Simulation summary

PET-OMat-S (machine-learned potential) predicts that Ca3Ga6BiSb2 (C2/m) has a volume of the conventional unit cell (Z = 2) of 579.4 Å³.
revTPSS gives In2AlGaP2Sb2 (Pm) a volume of the conventional unit cell (8 atoms) of 217.2 Å³ and a volume per atom of 27.15 Å³.
PET-OMat-S (machine-learned potential) gives BaHfSn2O7 (Imma) a volume of the conventional unit cell (Z = 4) of 607.8 Å³.
DFT-PBE predicts that lutetium sulfide (Pnma) has a volume of the conventional unit cell of 496.6 Å³ and a number of formula units Z of 4.
DFT-r2SCAN gives NaBa16Ag7Sc8O32 (I4/mmm) a volume of the conventional unit cell (128 atoms) of 2299 Å³ and a volume per atom of 17.96 Å³.
PET-MAD-S 1.6 (machine-learned potential) gives RaPtCl6 (R-3m) a volume of the conventional unit cell (hexagonal axes) of 656.3 Å³ and a number of atoms in the cell of 24.
PET-OMat-S (machine-learned potential) predicts that MgNi4S6 (R-3) has a volume of the conventional unit cell (hexagonal axes, 33 atoms) of 488.7 Å³.
rev-vdW-DF2 predicts that ZnHg2Se3 (P1) has a volume of the conventional unit cell of 295.4 Å³ and a number of atoms in the cell of 12.